Calculated properties

Formula  Space group  Functional  Nearest neighbours (Mn–Br) [Å]  Nearest neighbours (Ag–Br) [Å]  Nearest neighbours (K–Br) [Å]
K3Ag2MnBr9  P-3m1  r2SCAN+U+rVV10  2.59  2.65  3.73